Computed values

## Tl2NpCl4F2 (space group C2/m, no. 12)
r2SCAN+rVV10 results
mean atoms-in-molecules (AIM) charge on Tl: 0.81 e
mean atoms-in-molecules (AIM) charge on Np: 2.49 e
mean atoms-in-molecules (AIM) charge on Cl: -0.67 e
mean atoms-in-molecules (AIM) charge on F: -0.71 e

## PuO2(NO3) (space group Imm2, no. 44)
r2SCAN+rVV10 results
mean atoms-in-molecules (AIM) charge on Pu: 2.51 e
mean atoms-in-molecules (AIM) charge on N: 0.94 e
mean atoms-in-molecules (AIM) charge on O: -0.69 e

## KSrPS4 (space group Pnma, no. 62)
r2SCAN+rVV10 results
mean atoms-in-molecules (AIM) charge on K: 0.86 e
mean atoms-in-molecules (AIM) charge on Sr: 1.56 e
mean atoms-in-molecules (AIM) charge on P: 1.62 e
mean atoms-in-molecules (AIM) charge on S: -1.01 e

## Hf2Zr4C3P3 (space group C2/c, no. 15)
r²SCAN results
mean atoms-in-molecules (AIM) charge on Hf: 1.92 e
mean atoms-in-molecules (AIM) charge on Zr: 1.85 e
mean atoms-in-molecules (AIM) charge on C: -2.15 e
mean atoms-in-molecules (AIM) charge on P: -1.59 e

## RbAgMgS2 (space group Cmme, no. 67)
r2SCAN+rVV10 results
mean atoms-in-molecules (AIM) charge on Rb: 0.84 e
mean atoms-in-molecules (AIM) charge on Ag: 0.21 e
mean atoms-in-molecules (AIM) charge on Mg: 1.66 e
mean atoms-in-molecules (AIM) charge on S: -1.35 e

## K4Mg3Cl10 (space group I4/mmm, no. 139)
r2SCAN+rVV10 results
mean atoms-in-molecules (AIM) charge on K: 0.88 e
mean atoms-in-molecules (AIM) charge on Mg: 1.74 e
mean atoms-in-molecules (AIM) charge on Cl: -0.88 e

## Ba4ZrN4 (space group P-1)
r²SCAN results
mean atoms-in-molecules (AIM) charge on Ba: 1.30 e
mean atoms-in-molecules (AIM) charge on Zr: 2.10 e
mean atoms-in-molecules (AIM) charge on N: -1.83 e

## dipotassium diselenide (K2Se2) (space group P-62m, no. 189)
r2SCAN+rVV10 results
mean atoms-in-molecules (AIM) charge on K: 0.80 e
mean atoms-in-molecules (AIM) charge on Se: -0.80 e

## Ca3AgIn3Sn2 (space group P-62m, no. 189)
r²SCAN results
mean atoms-in-molecules (AIM) charge on Ca: 1.37 e
mean atoms-in-molecules (AIM) charge on Ag: -0.86 e
mean atoms-in-molecules (AIM) charge on In: -0.20 e
mean atoms-in-molecules (AIM) charge on Sn: -1.32 e

## SrMg4Sn2 (space group P4_2/mnm, no. 136)
r²SCAN results
mean atoms-in-molecules (AIM) charge on Sr: 1.38 e
mean atoms-in-molecules (AIM) charge on Mg: 1.13 e
mean atoms-in-molecules (AIM) charge on Sn: -2.94 e

## Mn2Pd4Pt3 (space group C2/m)
r²SCAN results
mean atoms-in-molecules (AIM) charge on Mn: 1.04 e
mean atoms-in-molecules (AIM) charge on Pd: -0.17 e
mean atoms-in-molecules (AIM) charge on Pt: -0.46 e

## IrSn (space group P6/mmm)
r²SCAN results
mean atoms-in-molecules (AIM) charge on Ir: -0.85 e
mean atoms-in-molecules (AIM) charge on Sn: 0.85 e

## Pa2H2SeS (space group P-3m1)
r²SCAN results
mean atoms-in-molecules (AIM) charge on Pa: 1.92 e
mean atoms-in-molecules (AIM) charge on H: -0.60 e
mean atoms-in-molecules (AIM) charge on Se: -1.20 e
mean atoms-in-molecules (AIM) charge on S: -1.43 e

## C20H18 (space group P-1)
r2SCAN+rVV10 results
mean atoms-in-molecules (AIM) charge on C: -0.03 e
mean atoms-in-molecules (AIM) charge on H: 0.04 e

## Sc4Pt3Ge (space group R-3m, no. 166)
r²SCAN results
mean atoms-in-molecules (AIM) charge on Sc: 1.64 e
mean atoms-in-molecules (AIM) charge on Pt: -1.81 e
mean atoms-in-molecules (AIM) charge on Ge: -1.11 e

## CaPd3Sn2 (space group Pnma, no. 62)
r²SCAN results
mean atoms-in-molecules (AIM) charge on Ca: 1.41 e
mean atoms-in-molecules (AIM) charge on Pd: -0.70 e
mean atoms-in-molecules (AIM) charge on Sn: 0.35 e